Computed values

Ge1 K1 Se4 Y1 in P2$_1$, No. 4 was studied in r2SCAN, where its r²SCAN energy gap without spin-orbit interaction equals 2.07 eV. Within r2SCAN+rVV10, In2 Li5 S6 Sb1 Te2 in P2, No. 3 is found to have a bulk modulus K of 34 GPa. Within r2SCAN, Pt on top of GaP(100) is found to have an interfacial energy σ of -0.672 J/m². Within r2SCAN+rVV10, La4AuTe2Se in P2/m is found to have an electron occupation of the 5s subshell per tellurium atom of 1.6, a band center ε_5s − E$_F$ of occupied Te states of -11.91 eV, an electron occupation of the 5p subshell per tellurium atom of 4.4, a band center ε_5p − E$_F$ of occupied Te states of -3.59 eV, an electron occupation of the 4p subshell per selenium atom of 4.5 and a band center ε_4p − E$_F$ of occupied Se states of -4.16 eV. trigonal SrZn$_2$P$_2$(0001)/InSe(0001) (P$\bar{6}$m2) was studied in r2SCAN+rVV10, where its W$_{sep}$ equals 0.461 J/m², its shortest film–substrate distance equals 2.73 Å and its interface dipole potential equals 0.450 eV. Cs1 Sc1 Te2 in R$\bar{3}$m, No. 166 was studied in LAK, where its conduction-band effective mass equals 0.56 m_0. Cl4 Cs2 S1 in I4/mmm, No. 139 was studied in r2SCAN+rVV10, where its magnitude of e²qQ/h at the S site equals 82.8 MHz, its highest S NQR frequency equals 41.4 MHz, its chlorine electric field gradient (V$_{zz}$) equals 20.0 ×10²¹ V/m², its electric field gradient asymmetry η at the chlorine nucleus equals 0.01, its magnitude of e²qQ/h at the Cl site equals 39.5 MHz and its highest Cl NQR frequency equals 19.8 MHz. Within r2SCAN, La7 Pt4 Rh1 in Cm, No. 8 is found to have an elastic constant C$_{44}$ of 6.2 GPa, an elastic constant C$_{55}$ of 15.3 GPa, an elastic constant C$_{66}$ of 25.5 GPa, an elastic constant C$_{15}$ of -0.3 GPa, an elastic constant C$_{25}$ of 2.1 GPa and an elastic constant C$_{35}$ of 4.0 GPa.